Simulation summary

crystal	functional	remark	result
Ag(001) coating on B2O3(01−11)	r²SCAN+rVV10	this method failed a lab check: a work of adhesion's change between two substrates	work of separation 0.33 J/m²; work of adhesion (at most twice the metal's surface energy) 0.33 J/m²; contact angle 138 degrees
P31c Si3N4(10-10) covered by Fm-3m KH(110)	r²SCAN+rVV10	-	work of separation 2.07 J/m²; shortest distance across 1.47 Å; interface dipole -1.27 eV
Pbam PbZrO3(011) covered by P42/mnm TiO2(100)	r²SCAN+rVV10	-	work of separation 1.00 J/m²; shortest distance across 1.75 Å; interface dipole 0.905 eV
I41/amd YPO4(110) covered by I4/mmm RbAgO(100), coincidence cell 2	r²SCAN+rVV10	-	work of separation 0.730 J/m²; shortest distance across 2.09 Å; interface dipole -2.43 eV
P42/nmc HfO2(100) covered by F-43m CdS(110)	r²SCAN+rVV10	-	work of separation 0.669 J/m²; shortest distance across 2.23 Å; interface dipole 1.13 eV
Fm-3m Rb2PbCl6(100) on Pbca HfO2(010)	r²SCAN+rVV10	-	work of separation 0.410 J/m²; shortest distance across 2.67 Å; interface dipole -1.93 eV
R-3m CaCN2(01-12) covered by R32 Ni3S2(10-11)	r²SCAN+rVV10	this method failed a lab check: work of separation	work of separation 0.622 J/m²
P212121 BaGeO3(001) covered by Cmcm InVO4(010)	r²SCAN+rVV10	-	work of separation 0.86 J/m²; shortest distance across 2.16 Å; interface dipole 3.37 eV
I-42d ZnSnP2(101) covered by P63/mmc Hf(0001)	r²SCAN+rVV10	this method failed a lab check: work of separation	work of separation 2.96 J/m²
Pnnm RuSb2(110) on P3121 Se(10-10)	r²SCAN+rVV10	-	work of separation 0.81 J/m²; shortest distance across 2.41 Å; interface dipole 0.09 eV
P21/m PbTi3O7(100) covered by Fd-3m La2Zr2O7(110)	r²SCAN+rVV10	-	work of separation 1.33 J/m²; shortest distance across 1.86 Å; interface dipole -0.285 eV
Fm-3m ScS(100) on F-43m AlAs(100)	r²SCAN+rVV10	this method failed a lab check: work of separation	work of separation 0.935 J/m²
P63/mmc PtSn(10-10) covered by P63/mmc Os(10-10)	r²SCAN+rVV10	-	work of separation 3.35 J/m²; shortest distance across 2.71 Å; contact potential 0.71 eV
Im-3m Na(111) covered by R-3m As(0001)	r²SCAN+rVV10	-	work of separation 0.745 J/m²; shortest distance across 2.97 Å; contact potential 2.01 eV
I-42d AgAlSe2(101) covered by R-3m RbTmS2(0001)	r²SCAN+rVV10	-	work of separation 0.213 J/m²; shortest distance across 3.37 Å; interface dipole -2.36 eV
Pm-3m NdCd(111) covered by Fm-3m Pd(111)	r²SCAN+rVV10	-	work of separation 3.73 J/m²; shortest distance across 2.72 Å; contact potential 2.85 eV